Computed values

* BaRu2Ge2 [I4/mmm, no. 139]: r²SCAN cell volume V (10 atoms) 213.5 Å³, volume per atom 21.35 Å³
* Cu2Zn2Ge [P-3m1, no. 164]: r²SCAN cell volume V 72.20 Å³, number of formula units Z 1
* Nb3Co3GeSi2 [P-6, no. 174]: GGA-PBEsol cell volume V (Z = 1) 120.3 Å³
* HfVMn [Imma]: WC cell volume V 176.6 Å³, number of formula units Z 4
* RaAu2Si2 [I4/mmm, no. 139]: r²SCAN cell volume V 223.5 Å³, number of atoms in the cell 10, volume per atom 22.35 Å³
* YGaSc3InN6 [Cm, no. 8]: GGA-PBEsol cell volume V 281.2 Å³, number of formula units Z 2, volume per atom 11.72 Å³
* WSi2As2P2 [R3m, no. 160]: r2SCAN+rVV10 cell volume V (hexagonal axes) 416.6 Å³, number of atoms in the cell 21, volume per atom 19.84 Å³
* Sr3Ag8 [Immm, no. 71]: r²SCAN cell volume V (22 atoms) 552.6 Å³